First-principles data

formula & symmetry & system & theory & remark & result \\
\hline
monoclinic Ca$_2$Hf$_3$O$_8$ & C2/m & (100) face, 10.5 Å slab & HSE06 & - & surface EA 0.6 eV \\
MgGeP2 & I-42d & (101) surface, ending in half a plane of P over Mg, from the bulk band edges & HSE06 & - & surface EA 3.0 eV \\
monoclinic RbTlCdSe$_2$ & C2/m & (010) face, 4.4 Å slab & PBEsol & - & surface EA 2.0 eV \\
cubic Hf$_3$SiO$_8$ & P$\bar{4}$3m & (100) face, terminated by 2 O over 2 Hf, from the bulk band edges & r2SCAN & - & surface EA 3.2 eV \\
rhombohedral Ba$_2$CoB$_6$O$_{12}$ & R$\bar{3}$ & (01$\bar{1}$5) face, terminated by O over O and O, from the bulk band edges & HSE06 & - & surface EA 1.2 eV \\
Ag2InGaS4 & I-4 & (101) surface, ending in Ag over S, from the bulk band edges & HSE06 & - & surface EA 4.5 eV \\
monoclinic MgTi$_{14}$O$_{25}$ & C2/c & (001) face, terminated by MgTi$_4$O$_5$ over 5 O, from the bulk band edges & r²SCAN+U & - & surface EA 2.0 eV \\
SnZnSe$_2$ & - & nanosheet, in-plane strain: +1.2%, biaxial & r2SCAN & doubtful & EA 4.0 eV \\
InAsO4·H2O & P-1 & (010) surface, ending in O over H, from the bulk band edges & r2SCAN & - & surface EA 4.2 eV \\
Sr3EuRhO6 & R-3c & (10-11) surface, ending in Sr over O, from the bulk band edges & r2SCAN & - & surface EA 2.7 eV \\
orthorhombic YNbIr$_2$Sb$_2$ & Pmn2$_1$ & (110) face, 8.0 Å slab & HSE06 & - & surface EA 3.5 eV \\
rhombohedral Cd$_5$SeS$_4$ & R3m & (01$\bar{1}$20) face, terminated by Cd$_5$SeS$_4$ over Cd$_5$SeS$_4$, from the bulk band edges & HSE06 & - & surface EA 4.6 eV \\
monoclinic Cu$_2$ZnSiTeSe$_3$ & Cm & (11$\bar{1}$) face, terminated by half a layer of Zn over Se, from the bulk band edges & HSE06 & - & surface EA 4.2 eV \\
cubic La$_3$Au$_3$Bi$_4$ & I$\bar{4}$3d & (110) face, terminated by half a layer of Bi over LaAu, from the bulk band edges & r²SCAN+rVV10 & - & surface EA 3.9 eV \\
monoclinic B$_3$PAsSb & Cm & (010) face, 8.5 Å slab & HSE06 & - & surface EA 4.5 eV \\
monoclinic MnV$_2$Se$_4$ & C2/m & (20$\bar{1}$) face, terminated by Se over VSe, from the bulk band edges & HSE06 & - & surface EA 4.5 eV \\